Calculated properties

crystal & symmetry & method & cell volume per atom [Å³ per atom] \\
\hline
Mo3Al4Ge2 & C2 & r2SCAN & 15.0 \\